Simulation summary

Al2InSbAs2 [#119] by r2SCAN meta-GGA => volume of the unit cell (Z = 2) 321.8 Å³, volume per atom 26.82 Å³
CdB2SiO6 [#148] by r2SCAN meta-GGA => volume of the unit cell (hexagonal axes) 273.9 Å³, number of atoms in the cell 30
InSbS2 [#12] by DFT (PBEsol) => cell volume V (16 atoms) 414.7 Å³
Lu2SbTe [#160] by DFT (PBEsol) => cell volume V (hexagonal axes, Z = 3) 324.7 Å³